Formula	Symmetry	System	Theory	Remark	Result
V2FeB2	Immm	-	r2SCAN	-	mean-field ordering temperature 573 K; paramagnetic Curie–Weiss temperature 573 K; total magnon bandwidth W_mag 224 meV
bulk 2H-WSe2	-	diffusion of interstitial Mo, charge state +1, unpaired electrons: 5	r2SCAN	-	migration energy for two-dimensional diffusion in the (0 0 1) plane 0.69 eV
InGa	Pmmn	-	r2SCAN	-	L* 96; CIELAB a* 0.00; colour coordinate b* 0.00; chroma C* 1
Ca2ZnO3	Cmc2_1	-	HSE06	-	calculated direct band gap 4.20 eV
In3AlAs4	P3m1	-0.75% biaxial strain in the (0001) plane	HSE06	without LO-TO splitting	highest optical phonon frequency at Γ 358 1/cm
Ta3TiMn8In4	Pm-3m	-	PBEsol	-	average DOS within approximately ±0.4 eV of the Fermi level 0.858 states/eV per atom; spin polarisation of the electronic states near the Fermi level -67.30 %; highest spin magnetic moment among all atomic sites 1.323 μB
Tl6Ge2O7	P-3	-	r2SCAN	-	ab-plane hole mass 0.90 mₑ; effective hole mass along the crystallographic c axis 16 mₑ
Ti2Mn3Al	P4/mmm	-	r2SCAN	-	minimum Ti–Mn interatomic distance 2.64 Å; minimum Mn–Al interatomic distance 2.67 Å
Ca3Hg	Pnma	-	r2SCAN	-	magnetization M 0.01 μB per atom
P-3m1 CaMg2N2(0001) on F-43m AgI(111)B	-	-	r2SCAN+rVV10	-	ideal work of separation 0.533 J/m²; minimum interfacial distance 2.11 Å; interface dipole (ID) -1.46 eV
Ca2Rh3IrP4	P-4m2	-	r2SCAN	-	ε_2 at 0.5 eV excluding the intraband (Drude) term 59; ε_2 at 0.75 eV excluding the intraband (Drude) term 38; ε_2 at 1 eV excluding the intraband (Drude) term 30; ε_2 at 1.25 eV excluding the intraband (Drude) term 26; ε_2 at 1.5 eV excluding the intraband (Drude) term 21; ε_2 at 2 eV excluding the intraband (Drude) term 15
Cu3I2Cl	Imm2	-	r2SCAN + SOC	-	SOC-corrected r2SCAN band gap 1.32 eV
Sr2In2O5	-	(100) thin film, ~14 Å thick, indexed on the ordered crystal's axes	HSE06	-	CBM depth below vacuum 2.04 eV
Ni4Rh5	I4/mmm	-	r2SCAN	-	ΔE_f 0.03 eV per atom
Gd2Mo2C3	C2/m	-	r2SCAN	-	Gd 5d PDOS per atom integrated over occupied states 2.1; Gd 4f PDOS per atom integrated over occupied states 7.0; E_F-referenced center of mass of the occupied Gd 4f partial DOS -4.47 eV; Mo 4d PDOS per atom integrated over occupied states 4.9; E_F-referenced center of mass of the occupied Mo 4d partial DOS -3.01 eV; C 2p PDOS per atom integrated over occupied states 3.1
Sb2O2(SO4)	P2_12_12	-	r2SCAN and r2SCAN+rVV10	-	max. polar LO freq. 1187 1/cm